crystal, space group, theory, result
MnLiNaF4, P4122, PBE+U, unit cell volume 362.9 Å³; number of atoms in the cell 28; volume per atom 12.96 Å³
HfTi3O8, Immm, PBE, unit cell volume 267.3 Å³; number of formula units Z 2
TiCo2Si, Fm-3m, AM05, unit cell volume (16 atoms) 182.6 Å³; volume per atom 11.41 Å³
Pd3Si4, C2/m, PBEsol, unit cell volume (14 atoms) 216.5 Å³
In4C6Te5, R3m, r2SCAN+rVV10, unit cell volume (hexagonal axes) 1114 Å³; number of formula units Z 3
Ca2Cl3Br, P-6m2, PBEsol+D3(BJ), unit cell volume 200.0 Å³; number of formula units Z 1
Hf2Te, C2/m, r2SCAN, unit cell volume (Z = 24) 1996 Å³
ZrAlSi, Cmcm, r2SCAN, unit cell volume 210.4 Å³; number of atoms in the cell 12; volume per atom 17.53 Å³
FeCu5Y2Ba4O14, Cmmm, r2SCAN, unit cell volume (52 atoms) 692.1 Å³
NbCu3O4, I-42m, HSE06, unit cell volume (Z = 2) 204.3 Å³
Li2AsBiO6, R3, MACE-MPA-0 (machine-learned potential), "unit cell volume (hexagonal axes, 30 atoms) 342.8 Å³"
Ga3Zn2, C2/m, r2SCAN, unit cell volume (10 atoms) 164.6 Å³
B2 AlCo, -, r2SCAN, unit cell volume (Z = 1) 22.46 Å³
MgTeO4, I-4, MS0, unit cell volume 261.6 Å³; number of atoms in the cell 12; volume per atom 21.80 Å³
Cd2SeTe, Pmn21, LDA, unit cell volume 243.2 Å³; number of atoms in the cell 8
SrEuCN2Cl2, Cm, r2SCAN, unit cell volume 292.2 Å³; number of formula units Z 2
CsLiTe, Cmce, r2SCAN, unit cell volume (Z = 8) 940.3 Å³
CaCuAs, P63/mmc, r2SCAN+rVV10, unit cell volume 117.3 Å³; number of formula units Z 2; volume per atom 19.55 Å³
FeCaO3, Pnma, r2SCAN+U, unit cell volume 214.4 Å³; number of atoms in the cell 20
FeMn3B2, Fmm2, r2SCAN, unit cell volume 230.9 Å³; number of formula units Z 4; volume per atom 9.620 Å³
KAl3GeSb2, Pnnm, HSE06, unit cell volume (28 atoms) 748.7 Å³; volume per atom 26.74 Å³
PbSi, F-43m, PET-OMat-S (machine-learned potential), unit cell volume 250.0 Å³; number of formula units Z 4
AgYTe2, P-421m, SCAN+rVV10, unit cell volume (8 atoms) 233.8 Å³; volume per atom 29.22 Å³
Ni4N, Pm-3m, r2SCAN, unit cell volume (5 atoms) 50.50 Å³
W3IrO8, Immm, r2SCAN, unit cell volume (24 atoms) 266.8 Å³
Bi5SbSe3Te3, P3m1, GFN1-xTB (tight binding), unit cell volume (Z = 1) 334.8 Å³; volume per atom 27.90 Å³
Mn2Fe2Ni3, Imm2, MEAM (force field), unit cell volume (Z = 2) 162.9 Å³; volume per atom 11.64 Å³
Pb2CaNSb, P4/mmm, PET-OMat-S (machine-learned potential), unit cell volume 126.8 Å³; number of formula units Z 1
C2H5CuO4P, P21/c, r2SCAN+rVV10, unit cell volume (52 atoms) 522.1 Å³
Zn2ScInAl2O8, C2/m, r2SCAN+rVV10, unit cell volume 301.5 Å³; number of formula units Z 2
MnTe, R-3m, PET-OMat-S (machine-learned potential), unit cell volume (hexagonal axes) 143.4 Å³; number of atoms in the cell 6
Al4Zn4CdMg3Na4S16, I-4, r2SCAN, unit cell volume 1409 Å³; number of formula units Z 2